Calculated properties

Within DFT-r2SCAN, RhZn6 in Fm-3m, No. 225 is found to have a nearest neighbours (Rh–Zn) of 2.64 Å.
Within DFT-r2SCAN, Y2Pt3GaAl4 in P-4m2, No. 115 is found to have a nearest neighbours (Pt–Al) of 2.43 Å, a nearest neighbours (Ga–Al) of 2.54 Å and a nearest neighbours (Y–Al) of 3.19 Å.
Within DFT-r2SCAN, Ti3Nb3Sb2 in R32, No. 155 is found to have a nearest neighbours (Ti–Nb) of 2.62 Å and a nearest neighbours (Ti–Sb) of 2.91 Å.
Y5Ru19P12 in P-62m was studied in DFT-r2SCAN, where its nearest neighbours (Ru–P) equals 2.26 Å, its nearest neighbours (Y–P) equals 2.97 Å and its nearest neighbours (Y–Ru) equals 3.03 Å.